First-principles data

Calculations on Sn4O7F (No. 44) with DFT (r2SCAN) yield a smallest principal value of ħω_p of 3.02 eV, a middle principal plasma frequency normalised by the highest of 0.94, a solar absorptivity of a planar surface of 60 %, a T_vis (daylight, 10 nm thick film) of 97 %, a −Re(ε)/Im(ε) at a wavelength of 633 nm of 0.00 and a reflectance R at λ = 633 nm of 2 %.